Simulation summary

When the 189Os Mössbauer spectrum of Tl3OsCl7 (Cm) is calculated with r²SCAN+rVV10, the Os Mössbauer isomer shift with respect to the ¹⁸⁹Ir source is 1.05 mm/s.
We ran DFT (r2SCAN) on Ba₂Fe₅Ge₄ (#2) and found that its Ba 5d projected DOS at the Fermi level (states/eV per Ba atom) is 0.19, its Fe 3d projected DOS at the Fermi level (states/eV per Fe atom) is 0.42, its Ge 4s projected DOS at the Fermi level (states/eV per Ge atom) is 0.015 and its Ge 4p projected DOS at the Fermi level (states/eV per Ge atom) is 0.24.